Computed values

With the Bethe-Salpeter equation (on r²SCAN's bands), we obtain for RbIF<sub>4</sub> (space group I4/mcm) a binding energy of the lowest singlet exciton by the Bethe-Salpeter equation of 3.179 eV, a height of the lowest singlet exciton above the lowest triplet of 867.2 meV, a best-polarised oscillator strength of the first bright exciton of 1.1 per nm³, a total oscillator strength of the first bright exciton of 0.73 per nm³, a separation of the lowest singlet from the first that isn't dark of 2083 meV and a height of the first bright exciton above the lowest singlet of 2083 meV.
Calculations on La<sub>2</sub>Co<sub>2</sub>P<sub>2</sub>N (space group C2/m) with DFT-r2SCAN yield a field gradient Vzz (La) of -5.42 ×10²¹ V/m², a field gradient's asymmetry (La) of 0.61, a quadrupole coupling size (La) of 27.0 MHz, a highest NQR line (La) of 5.56 MHz, a field gradient Vzz (Co) of 2.30 ×10²¹ V/m² and a field gradient's asymmetry (Co) of 0.47.
With DFT-r2SCAN, we obtain for SrBiF7 (space group P21/m) an energy of formation of -2.8 eV/atom.
With DFT-PBEsol, we obtain for FePdP (space group P4/nmm) a bulk modulus of 207 GPa.
Calculations on La<sub>8</sub>CoIr<sub>3</sub> (space group R-3m) with r²SCAN+rVV10 yield a net spin moment (with spin-orbit coupling) of 1.17 μB per formula unit.
Calculations on KFeO<sub>2</sub> (space group Immm) with r²SCAN+U yield a density of 3.17 g/cm³ and an energy above competing phases of 126 meV/atom.
Calculations on CdPtSbO<sub>6</sub> (space group P-31c) with DFT-r2SCAN yield a net moment of 0.1 μB/atom.
With DFT-r2SCAN, we obtain for Y<sub>2</sub>InBiO<sub>7</sub> (space group Ama2) a highest zone-centre vibration of the computed cell of 720.6 cm⁻¹.
With r²SCAN+rVV10, we obtain for C<sub>13</sub>H<sub>9</sub>ClO<sub>2</sub> (space group P-1) an elastic constant (C44) of 3.0 GPa, an elastic constant (C55) of 7.2 GPa, an elastic constant (C66) of 3.9 GPa, an elastic constant (C14) of -0.7 GPa, an elastic constant (C15) of 0.7 GPa and an elastic constant (C16) of -1.4 GPa.
With DFT-PBEsol, we obtain for CaAu<sub>2</sub>AgZn<sub>2</sub> (space group P-3m1) a density of states within about 0.2 eV of the Fermi level of 0.327 states/eV per atom, a Drude plasma energy (mean over directions) of 6.235 eV, a Drude plasma energy (in the basal plane) of 6.804 eV, a Drude plasma energy (along c) of 4.902 eV, a resistivity times mean free path, ρλ (mean over directions) of 12.19 10⁻¹⁶ Ω m² and a resistivity times mean free path, ρλ (in the basal plane) of 10.31 10⁻¹⁶ Ω m².
Calculations on Ti<sub>3</sub>InN (space group Cmcm) with DFT-r2SCAN yield a mean phonon frequency (Ti) of 242 cm-1, a mean phonon frequency (In) of 136 cm-1 and a mean phonon frequency (N) of 519 cm-1.
Calculations on Ima2 Ca2Al2O5(110) on C2/m As2Te3(100) with r²SCAN+rVV10 with HSE06 band edges yield a valence offset (film less substrate) of 0.03 eV and a conduction offset (film less substrate) of 4.65 eV.
With r²SCAN+SOC, we obtain for hole carriers in stibiocolumbite (NbSbO<sub>4</sub>) a Seebeck coefficient at 900 K (doping 1e+18 per cm³) of 774 μV/K, a Seebeck coefficient at 900 K (doping 1e+19 per cm³) of 575 μV/K, a Seebeck coefficient at 900 K (doping 1e+20 per cm³) of 376 μV/K and a Seebeck coefficient at 900 K (doping 1e+21 per cm³) of 176 μV/K.
Calculations on ilmenite-type CoTiO<sub>3</sub> with Meep, on r²SCAN with the gap of HSE06 yield a contrast of the mask's dense lines of 99.9 % and a mask's difference in best focus between two pitches of 15.2 nm.
With r²SCAN+U, we obtain for CaFeO2I (space group C2/m) a mean electron mass of 25.00 m_e.
Calculations on claudetite (As<sub>2</sub>O<sub>3</sub>) with DFT-HSE06 yield a theoretical band gap of 4.0 eV. Experimentally, it has a band gap of 4.0 eV (monoclinic).